crystal & space group & case & method & remark & result \\
\hline
Ca$_{3}$Cu$_{2}$O$_{4}$Br$_{2}$ & I4/mmm & at 300 K & r2SCAN+rVV10 & - & median speed (heat carriers along the worst direction) 1.8 km/s; median lifetime (heat carriers along the worst direction) 23 ps \\
monoclinic double perovskite Sr$_{2}$ScNbO$_{6}$ & - & - & HSE06 & - & theoretical least direct gap 4.61 eV \\
KYGeSe$_{4}$ & P2$_{1}$ & - & r2SCAN+rVV10 & - & volume 28 Å³ per atom \\
VMnAl & I4mm & - & r²SCAN & - & electrons per atom (filled shells, V 3d) 4.0; band centre from the Fermi level (filled shells, V 3d) -1.73 eV; electrons per atom (filled shells, Mn 3d) 5.8; band centre from the Fermi level (filled shells, Mn 3d) -2.53 eV; electrons per atom (filled shells, Al 3p) 2.6; band centre from the Fermi level (filled shells, Al 3p) -3.27 eV \\
CaMg2H6 & P4/mmm & - & LDA & - & lowest optical phonon at the zone centre (negative if imaginary) 168.0 cm⁻¹; mean electronic relative permittivity 4.150; long-wavelength refractive index (mean over directions) 2.037; birefringence (extraordinary less ordinary index) -0.164 \\
amorphous Sn76Zn13Ge11 oxide & - & - & r2SCAN+rVV10 & a learned potential made the glass & harmonic heat capacity (500 K) 0.466 J/(g K); harmonic heat capacity (600 K) 0.482 J/(g K) \\
Ag$_{2}$Au$_{8}$Al & C2/m & - & r²SCAN & - & elastic constant (C11) 175 GPa; elastic constant (C12) 133 GPa; elastic constant (C13) 112 GPa; elastic constant (C22) 154 GPa; elastic constant (C23) 128 GPa; elastic constant (C33) 194 GPa \\
Au(001) on SnO2(100) (rutile structure) & - & - & r2SCAN+rVV10 & - & spacing 2.06 Å \\
Sr2LaFe2O7 & I4/mmm & - & r2SCAN+U & - & magnetic moment 0.8 μB per atom \\
GaGeSe$_{3}$ & P-31m & - & r2SCAN+rVV10 & - & gap slope with pressure -42.1 meV/GPa; theoretical gap slope with log volume 1.14 eV; theoretical least direct gap slope with log volume -0.90 eV; hydrostatic bulk modulus 27.1 GPa \\
Fm-3m NaI(110)/Cmce BaSiN$_{2}$(010) stack & - & - & r2SCAN+rVV10 with HSE06 band edges & - & valence offset (film less substrate) -1.84 eV; conduction offset (film less substrate) -1.51 eV \\
Ti$_{4}$C$_{2}$BiS & P-6m2 & - & r²SCAN & - & field gradient Vzz (C) 0.32 ×10²¹ V/m²; field gradient's asymmetry (C) 0.00; field gradient Vzz (Bi) -60.8 ×10²¹ V/m²; field gradient's asymmetry (Bi) 0.00; quadrupole coupling size (Bi) 621 MHz; highest NQR line (Bi) 103 MHz \\